r2SCAN+rVV10 run on trigonal Ac2Rb2S3Se [P3m1] finished: conventional cell volume = 266.6 Å³, number of formula units Z = 1
LDA run on rhombohedral AlGaP2 [R3m] finished: conventional cell volume (hexagonal axes) = 238.9 Å³, number of atoms in the cell = 12
r2SCAN+rVV10 run on hexagonal BeCMg [P6_3/mmc] finished: conventional cell volume = 56.82 Å³, number of formula units Z = 2, volume per atom = 9.470 Å³
HSE06 run on Pb3Sn2Se4Te [R3m] finished: conventional cell volume (hexagonal axes) = 888.8 Å³, number of formula units Z = 3, volume per atom = 29.63 Å³
rigid-ion Morse (force field) run on monoclinic Ge2O8SiSn [Pm] finished: conventional cell volume = 116.7 Å³, number of formula units Z = 1
r2SCAN run on orthorhombic AsInNi3 [Pmmn] finished: conventional cell volume (Z = 2) = 137.0 Å³
PBE run on monoclinic HfO8Zr3 [C2/c] finished: conventional cell volume (48 atoms) = 550.5 Å³
GFN1-xTB (tight binding) run on orthorhombic AlB5P6 [Amm2] finished: conventional cell volume (Z = 2) = 422.0 Å³, volume per atom = 17.59 Å³